Calculated properties

| crystal | space group | case | functional | CBM energy above the H⁺/H₂ level at pH 7 (DD-RSH-CAM) [eV] | energy of the water oxidation level at pH 7 relative to the DD-RSH-CAM valence band maximum [eV] | lower of the DD-RSH-CAM driving forces for HER and OER at pH 7 [eV] |
|---|---|---|---|---|---|---|
| zinc indium selenide | I-4, tetragonal | (100) slab, against: water | band alignment in DD-RSH-CAM (as a correction to r2SCAN) | -0.78 | 1.95 | -0.78 |